Calculated properties

Calculations on FeCo5Ge2 (space group I4/mmm) with PBEsol yield a ρ of 9.351 g cm⁻³, a mean nearest-neighbour distance of 2.474 Å, a lattice parameter a of 5.096 Å, a c of 6.781 Å, a mean interatomic distance between iron and its 12 nearest neighbouring atoms of 2.498 Å and a mean interatomic distance between cobalt and its 12 nearest neighbouring atoms of 2.498 Å. With r²SCAN+rVV10, we obtain for LiAs2O6 (space group No. 12) a ρ of 4.80 g cm⁻³, a formation energy ΔEcp relative to the most competing phases of 127 meV atom⁻¹ and a cohesive energy of 4.11 eV atom⁻¹. With r²SCAN, we obtain for IrPd3Al4 (space group P4/mmm) a ρ of 9.182 g cm⁻³, a mean nearest-neighbour distance of 2.626 Å, a lattice parameter a of 2.975 Å, a c of 12.65 Å and a first-shell ⟨d⟩ at the Al site of 2.741 Å. With r²SCAN+U, we obtain for TiNb2O4 (space group P-1) a ρ of 5.81 g cm⁻³, a formation energy ΔEcp relative to the most competing phases of 47 meV atom⁻¹ and a total DOS at the Fermi energy of 0.08 per eV per atom. With r²SCAN, we obtain for melt-quenched amorphous Fe71B15Co14 (remark: a learned potential made the glass) a mass density of 7.589 g cm⁻³, an average coordination number of 12.3, an average bond length of 2.495 Å and a ΔEf of 0.0439 eV atom⁻¹. With r²SCAN+U, we obtain for MnK4O4 (space group No. 2) a ρ of 2.80 g cm⁻³ and a formation energy ΔEcp relative to the most competing phases of -12 meV atom⁻¹. Calculations on Nb8Ba5K2O26 (space group No. 71) with r²SCAN yield a ρ of 5.21 g cm⁻³, a formation energy ΔEcp relative to the most competing phases of 24 meV atom⁻¹ and a cohesive energy of 6.39 eV atom⁻¹. With PBEsol, we obtain for BaRuGa3 (space group Pm-3m) a ρ of 6.73 g cm⁻³, a formation energy ΔEcp relative to the most competing phases of -39 meV atom⁻¹ and a total DOS at the Fermi energy of 0.55 per eV per atom. With r²SCAN, we obtain for Tc3Ru (space group Pm-3m) a ρ of 11.65 g cm⁻³, a formation energy ΔEcp relative to the most competing phases of 97 meV atom⁻¹, a cohesive energy of 6.22 eV atom⁻¹ and a total DOS at the Fermi energy of 0.96 per eV per atom. With r²SCAN, we obtain for IrFe4Zr5 (space group No. 123) a ρ of 8.57 g cm⁻³. With r²SCAN+rVV10, we obtain for amorphous Hf53Ti19Ta18Zr10 oxide (remark: a learned potential made the glass) a mass density of 7.75 g cm⁻³. With r²SCAN+rVV10, we obtain for amorphous Al59Hf41 oxynitride with 26% N (remark: a learned potential made the glass) a mass density of 6.407 g cm⁻³, a Young's modulus of elasticity of 168.633 GPa, an avg. CN of cations of 5.087, an average bond length of 1.974 Å and a ΔEf of -2.881 eV atom⁻¹. With r²SCAN+rVV10, we obtain for HfGeS3 (space group R3c) a ρ of 5.31 g cm⁻³, a formation energy ΔEcp relative to the most competing phases of 132 meV atom⁻¹ and a cohesive energy of 5.07 eV atom⁻¹. Calculations on CuPd3Ba2Sb4 (space group No. 115) with r²SCAN yield a ρ of 7.79 g cm⁻³. With r²SCAN+U, we obtain for InNiBaO4 (space group No. 10) a ρ of 4.87 g cm⁻³ and a formation energy ΔEcp relative to the most competing phases of 262 meV atom⁻¹. With r²SCAN+rVV10, we obtain for glassy SiO2-Al2O3-La2O3 (24.2 mol% Al2O3 and 6.5 mol% La2O3, balance SiO2) (remark: a learned potential made the glass) a mass density of 3.044 g cm⁻³, a Young's modulus of elasticity of 84.657 GPa, an avg. CN of cations of 4.406, an average bond length of 1.830 Å and a ΔEf of -3.129 eV atom⁻¹.